Computed values

Within r²SCAN, Ce2MgNi2 (P4/mbm) is found to have a resistivity times mean free path along worst axis of 17.0 ×10⁻¹⁶ Ω m² and a spin polarisation of current of -30 %.
CeHf7O16 (P-1) was studied in r²SCAN, where its electron Frohlich coupling equals 16.5 and its mean longitudinal polar phonon equals 77 meV.
Measurements on KBa2Ta3O10 (phase not stated) find a band gap of 3.5 eV (powder). KBa2Ta3O10 (P4/mmm) was studied in r²SCAN, where its r2SCAN gap without the coupling equals 2.54 eV.
A vacancy on the Li sublattice in Li2O2 (P-62m) (Wyckoff 3g, x = 0.64, y = 0, z = 0.5, equilibrium with the decomposition phases) was studied in r²SCAN with HSE06 band edges (remark: further charges may be stable), where its formation energy with Fermi level at valence band top (charge 0) equals 0.07 eV and its formation energy with Fermi level at valence band top (charge -1) equals 1.94 eV.
Within r²SCAN, fergusonite HoNbO4(010) is found to have a surface energy of 0.84 J/m².
VNiPd6 (P4/mmm) was studied in r²SCAN, where its log moment slope with log volume equals 1.48 and its hydrostatic bulk modulus equals 181 GPa.
Cr3O4 (I41/amd) (600 K) was studied in r²SCAN+U, where its cubic forces at classical thermal displacements percent of harmonic equals 22, its four phonon percent of heat carrying phonons scattering equals 10 and its tunnelling percent of conductivity equals 8.
Within PET-OMat-S+D3(BJ) (machine-learned potential), In2S2BrI (Cm) is found to have a lowest optical phonon at the zone centre (negative if imaginary) of 29.67 cm⁻¹.
Within SevenNet-l3i5 (machine-learned potential), CsY2H7 (Cmmm) is found to have a lowest optical phonon at the zone centre (negative if imaginary) of -69.48 cm⁻¹.
Within r²SCAN, YAgGe (F-43m) (at 600 K) (remark: metallic, and in good metals electrons carry most of the heat; the lattice part leaves out scattering by electrons, so may be too high) is found to have a lattice thermal conductivity of 1.9 W/(m K), an isotopically pure lattice thermal conductivity of 1.9 W/(m K), a lattice thermal conductivity in 100 nm grains of 1.2 W/(m K), a lattice thermal diffusivity of 1.1 mm²/s, an isochoric heat capacity of 1.81 MJ/(m³ K) and a heat capacity weighted anharmonic linewidth percent of frequency of 3.4.
La/diamond(111) was studied in r²SCAN with HSE06 band edges (remark: this method failed its lab check), where its electron barrier equals 3.90 eV and its hole barrier equals 1.40 eV.
Cs2Rb2PtO4 (C2/m) was studied in r²SCAN, where its energy above hull equals 0.0 meV/atom, its cohesive energy equals 3.44 eV/atom, its density equals 5.65 g/cm³ and its formation energy with spin-orbit coupling equals -1.235 eV/atom.
ordered In0.2Al0.8P (Imm2) was studied in GGA-PBEsol, where its lowest optical phonon at the zone centre (negative if imaginary) equals 71.74 cm⁻¹, its mean electronic relative permittivity equals 8.775, its mean lattice thermal conductivity at 300 K equals 24.18 W/(m K), its mean lattice thermal conductivity at 300 K with a single isotope of each element equals 24.21 W/(m K) and its long-wavelength refractive index (mean over directions) equals 2.962.
Mn2FeF6 (P42/mnm) was studied in r²SCAN+U, where its magnetic moment equals 0.00 μB per atom.
ordered Ba0.6Sr0.4 (R-3m) was studied in r²SCAN, where its states at the Fermi level equals 1.13 per eV per atom.
Li3MnPu2S6 (C2/m) was studied in r²SCAN, where its nearest neighbours (Mn–S) equals 2.65 Å, its nearest neighbours (Li–S) equals 2.67 Å and its nearest neighbours (Pu–S) equals 2.72 Å.
The (010) surface of Cd2ZnWO6 (P21/c) (5.5 Å film) was studied in HSE, where its calculated smallest direct gap equals 3.698 eV.
Within r²SCAN, TaFe4Rh (F-43m) is found to have a bulk modulus of 193 GPa.
Within r²SCAN+U+rVV10, Fe2InI8 (Cm) is found to have an energy above hull of 85 meV/atom, a density of 4.81 g/cm³ and a formation energy with spin-orbit coupling of -0.364 eV/atom.
Hf2SnC MAX phase was studied in HSE, where its formation energy equals -0.86 eV per atom.
Within r²SCAN+rVV10, YCuTe2 (P2/m) is found to have an energy above hull of 22 meV/atom, a cohesive energy of 4.43 eV/atom, a density of 6.16 g/cm³ and a formation energy with spin-orbit coupling of -1.046 eV/atom.
Within r²SCAN, YNi4P2 (P42/mnm) is found to have a highest phonon energy of 48 meV.
Within r²SCAN shifted to the HSE06 gap, AgSbTeO6 (P-31c) is found to have a calculated onset above band gap of 0.63 eV, an onset of direct absorption at 10 per μm of 4.06 eV, a direct absorption at 589 nm of 0.00 per μm and an efficiency of an ideal solar cell 0.5 μm thick by direct absorption of 8.7 %.
Within HSE, Ba4MgSn (P4/mmm) (remark: without LO-TO splitting) is found to have a highest zone-center phonon of 159 cm⁻¹.